With PBEsol, we obtain for the (110) surface of Zr3Pd2In (P4/mmm) (4.4 Å film) a work function Φ of 3.80 eV.

With r2SCAN, we obtain for Cu2MgTiS4 (I-4) a computed band gap of 1.12 eV.

Calculations on Ti5Sn3Si (P63/mcm) with r2SCAN yield a plasma energy ħω_p of 2.56 eV, an rms electron group velocity at EF of 2.69 ×10⁵ m/s, an electrical resistivity times electron MFP of 21.0 ×10⁻¹⁶ Ω m², a smallest principal plasma frequency of 2.06 eV, a ħω_p (max) of 3.35 eV and a figure of merit ρλ along the optimal transport axis of 13.4 ×10⁻¹⁶ Ω m².

Calculations on GaAl2P2N (Imm2) with PBEsol yield a hole conductivity effective mass (directional harmonic mean) of 0.314 m₀, a GH of 55.60 GPa, a Young's modulus (Voigt–Reuss–Hill average) of 142.3 GPa, a Voigt-Reuss-Hill Poisson ratio ν_VRH of 0.280 and a calculated Vickers hardness (empirical relation) of 8.395 GPa.

With r2SCAN, we obtain for the (310) face of AgGaS2 (P2/m) (remark: perhaps lowered by a distortion) a surface formation energy of 0.24 J/m^2.

Calculations on Zr2Se(010) on GeS(100) with r²SCAN+rVV10 (remark: this method failed a lab check: work of separation) yield a separation work of 2.15 J/m^2.

With HSE06 + SOC, we obtain for electrons in HgCd2SeS2 (Cmc21) a thermopower at 300 K for a doping level of 1e+18 cm⁻³ of -228 μV K⁻¹, a thermopower at 300 K for a doping level of 1e+19 cm⁻³ of -79 μV K⁻¹ and a thermopower at 300 K for a doping level of 1e+20 cm⁻³ of -22 μV K⁻¹.

With r²SCAN+rVV10, we obtain for Pm-3m CoGa(110) on Fm-3m MgO(100) a shortest distance across the interface of 2.40 Å and an interface dipole potential of 1.58 eV.

With r2SCAN, we obtain for InThNS2 (P4/nmm) a volume per atom of 21.0 A^3/atom.

With r2SCAN, we obtain for recoil-free γ-ray resonance absorption by antimony-121 in TiSnSb (Fddd) a chemical isomer shift of antimony with respect to InSb of -0.60 mm/s, an e²qQ for Sb of 9.18 mm/s, an electric field gradient (EFG) Vzz at antimony nuclei of -20.9 ×10²¹ V/m² and an asymmetry parameter of the electric field gradient at Sb of 0.71.

With r2SCAN, we obtain for Co3Pt4Cu5 (P3m1) (+0.75% uniaxial strain along [11-20]) a density of states within about 0.4 eV of the Fermi energy of 0.653 states/eV per atom, a degree of spin polarisation around EF of -30.56 %, a maximum local spin moment of 2.101 μ_B, an elastic strain energy of 0.646 meV per atom and a longitudinal stress in uniaxial tension (+) or compression (−) of 1.978 GPa.

Calculations on Sr2GdOsO6 (C2/m) with r2SCAN yield a ⟨μ_spin(Gd)⟩ including induced moments of 6.97 μ_B and a ⟨μ_spin(Os)⟩ including induced moments of 2.86 μ_B.